When Y4SeO2 (space group R-3m) is calculated with r2SCAN+SOC, the density of states within about 0.2 eV of the Fermi level is 0.432 states/eV per atom.
When a film of NiAl(110) on B-terminated ReB2(0001) (rhenium diboride structure) is calculated with r2SCAN+rVV10, the work of separation is 2.80 J/m², the work of adhesion (at most twice the metal's surface energy) is 2.80 J/m², the contact angle is 66 degrees and the spacing is 1.63 Å.
We ran r2SCAN + SOC on Hg2ZnS3 (space group Cmc21) (remark: The undoped crystal's own electrons and holes change the coefficient by 10 μV/K or more up to 10¹⁸ per cm³ at 600 K and up to 10¹⁹ at 900 K, and the second set's often at heavier doping and lower temperature too. Those values, of which some even have their sign reversed, hang on the gap, and on giving electrons and holes the same relaxation time. r2SCAN usually makes a gap too narrow. HSE06 gives these bands a gap of 1.25 eV) and found that its undoped conductivity over relaxation time (a, 600 K) is 0.010 ×10¹⁸ per Ω m s, its undoped conductivity over relaxation time (a, 900 K) is 0.14 ×10¹⁸ per Ω m s, its undoped conductivity over relaxation time (b, 600 K) is 0.010 ×10¹⁸ per Ω m s, its undoped conductivity over relaxation time (b, 900 K) is 0.14 ×10¹⁸ per Ω m s, its undoped conductivity over relaxation time (c, 600 K) is 0.0098 ×10¹⁸ per Ω m s and its undoped conductivity over relaxation time (c, 900 K) is 0.13 ×10¹⁸ per Ω m s.
When SrMgCdSi2 (space group P4_2/mmc) is calculated with LDA, the formation energy is -0.34 eV/atom.
When Sc6Ru5Ir (space group Immm) is calculated with r²SCAN, the elastic constant (C44) is 50.6 GPa, the elastic constant (C55) is 90.2 GPa and the elastic constant (C66) is 50.9 GPa.
We ran r2SCAN+rVV10 on Ca2AgAuSb2 (space group Pm) and found that its states at the Fermi level is 0.010 per eV per atom.
We ran r²SCAN on BaAgGa2 (space group R-3m) and found that its permittivity at 633 nm (ε1) is -2.0 and its permittivity at 633 nm (ε2) is 8.9.
We ran r²SCAN on Mn4N (tetramanganese nitride) (space group Pm-3m) (+3% biaxial strain in the (110) plane, other dimensions held) and found that its magnetic moment is 2.90 μB/atom. In experiments on unstrained Mn4N (Pm-3m), the saturation moment per atom is 0.24 μB.
We ran r2SCAN with HSE06 band edges on Na on Ca's site in Ca2(Se2O5)(SeO3) (space group P-1) (site 2i at 0.21 0.34 0.04) and found that its transition level above valence band (0/-1) is 1.40 eV and its transition level below conduction band (0/-1) is 3.52 eV.
When Y3OsZn2 (space group P4/mmm) is calculated with PET-OMat-S (machine-learned potential), the lowest optical phonon at the zone centre (negative if imaginary) is 69.63 cm⁻¹.
We ran r²SCAN on La6Sb4O12Te3 (space group Fd-3m) and found that its electrons per atom (filled shells, Sb 5p) is 1.7, its band centre from the valence band top (filled shells, Sb 5p) is -5.34 eV, its electrons per atom (filled shells, O 2p) is 4.9, its band centre from the valence band top (filled shells, O 2p) is -4.77 eV, its electrons per atom (filled shells, Te 5s) is 1.7 and its band centre from the valence band top (filled shells, Te 5s) is -11.22 eV.
When the Zn(0001)/cubic LaAlO3(110) interface is calculated with r2SCAN+rVV10, the shortest distance across is 2.04 Å and the interface dipole is 0.94 eV.
We ran r2SCAN+rVV10 on Ba2MnTe3 (space group Pnma) and found that its hole mass (along c) is 0.94 m_e, its hole mass (along a) is 1.6 m_e and its hole mass (along b) is 3.8 m_e.
We ran r²SCAN on La2Fe2Ga2C (space group C2/m) and found that its mean Bader charge (La) is 1.51 e, its mean Bader charge (Fe) is 0.02 e, its mean Bader charge (Ga) is -0.79 e and its mean Bader charge (C) is -1.48 e.
We ran r2SCAN with HSE06 band edges on a potassium antisite on the zinc site in Ruddlesden-Popper K3Zn2F7 (remark: further charges may be stable) and found that its zero phonon line (electron capture at charge 0) is 4.86 eV, its relaxation energy (electron capture at charge 0) is 1.52 eV, its mean phonon energy (electron capture at charge 0) is 64 meV, its lower bound on the Huang Rhys factor (electron capture at charge 0) is 23.7, its classical barrier to nonradiative capture (electron capture at charge 0) is 1.84 eV and its emission peak if radiative (electron capture at charge 0) is 3.34 eV.
We ran r²SCAN on NbNiRuZn (space group F-43m) and found that its magnetisation is 0.15 T and its spin polarisation at Fermi level is 12 %.